DFT results

gallium nitride (GaN) (P6$_3$/mmc) by rev-vdW-DF2 -> unit-cell volume (4 atoms) 63.27 Å³, volume per atom 15.82 Å³
strontium nickel hafnium sulfide (Sr$_2$NiHfS$_5$) (Cmc2$_1$) by r2SCAN meta-GGA -> conventional cell volume 808.6 Å³, number of atoms in the cell 36
GeSb2 (Pnma) by r2SCAN meta-GGA -> volume of the unit cell 361.7 Å³, number of atoms in the cell 12, volume per atom 30.14 Å³
ScAg$_3$AsPO$_8$ (Cm) by HSE06 hybrid DFT -> conventional cell volume 368.5 Å³, number of formula units Z 2
intermetallic FeCoAgPb (F$\bar{4}$3m) by PET-OMat-S (machine-learned potential) -> cell volume V 268.5 Å³, number of formula units Z 4
Fe6PtNi (P-6m2) by MACE-MPA-0 (machine-learned potential) -> volume of the conventional unit cell 99.94 Å³, number of formula units Z 1
intermetallic Pt$_2$Al$_3$ (P$\bar{3}$m1) by CHGNet 0.3.0 (machine-learned potential) -> cell volume V 81.51 Å³, number of atoms in the cell 5
intermetallic Nb$_2$Pd (P4/nmm) by MS-PBEl -> unit cell volume 101.1 Å³, number of atoms in the cell 6
antiperovskite Rb3AuO (Pm-3m) by DFT (PBE) -> cell volume V 176.6 Å³, number of atoms in the cell 5, volume per atom 35.32 Å³
Ta3C2N (R-3m) by r2SCAN meta-GGA -> conventional cell volume (hexagonal axes, 18 atoms) 196.6 Å³
Si$_4$GeSn$_3$ (Cm) by MACE-MPA-0 (machine-learned potential) -> cell volume V 413.9 Å³, number of formula units Z 2
MgPt2ZnSn2 (I-42d) by r2SCAN+rVV10 -> unit cell volume (24 atoms) 478.3 Å³